Calculated properties

1. PoSe3 (space group P-3m1, #164): HSE06 with spin-orbit coupling bandgap calculated using HSE06 with SOC 0.08 eV, E_inv (HSE06, negative for inverted bands) -0.17 eV, HSE06 topological band gap 0.08 eV